DFT results

ScSeS (space group No. 2), hole carriers / r2SCAN + spin-orbit coupling / thermopower at 900 K for a doping level of 1e+18 cm⁻³ 670 μV/K / thermopower at 900 K for a doping level of 1e+19 cm⁻³ 482 μV/K / thermopower at 900 K for a doping level of 1e+20 cm⁻³ 287 μV/K / thermopower at 900 K for a doping level of 1e+21 cm⁻³ 115 μV/K